Within DFT-r2SCAN, Ba2Sr(PO4)2 in R-3m (remark: has imaginary modes) is found to have a most imaginary phonon frequency of -31 cm-1, a highest phonon frequency of 1156 cm-1 and a highest longitudinal phonon frequency at gamma of 1155 cm-1.

Within r2SCAN+rVV10, C3H3AgN2O3S in P2_1/c is found to have a calculated band gap of 3.58 eV.

Within DFT-r2SCAN, LaMgCuAu in F-43m is found to have a permittivity at 633 nm (ε1) of -7.8 and a permittivity at 633 nm (ε2) of 13.

A neutral gallium vacancy defect (Vac_Ga) in In2Ga2AlAs5 in I-4m2 (30-atom cell, from the pure elements) was studied in DFT (LDA) (remark: doubtful: it includes the strain energy of another functional's geometry), where its formation energy equals 3.63 eV.

CoIr2 in P-3m1 was studied in DFT-r2SCAN, where its permittivity at 633 nm (ε1) equals -27 and its permittivity at 633 nm (ε2) equals 28.

Cmcm YGe(001) on R-3m Ca2PI(0001) was studied in r2SCAN+rVV10, where its shortest distance across equals 2.97 Å and its interface dipole equals -0.106 eV.

Within DFT-PBEsol, Sr2CuAuO4 in P4/mmm is found to have a lowest optical phonon at the zone centre (negative if imaginary) of 50.41 cm⁻¹.

Within r2SCAN+U, KCuPO4 in P21 is found to have an electrons per atom (filled shells, K 3p) of 6.0, a band centre from the valence band top (filled shells, K 3p) of -11.23 eV, an electrons per atom (filled shells, Cu 3d) of 9.2, a band centre from the valence band top (filled shells, Cu 3d) of -3.17 eV, an electrons per atom (filled shells, P 3p) of 1.1 and a band centre from the valence band top (filled shells, P 3p) of -4.96 eV.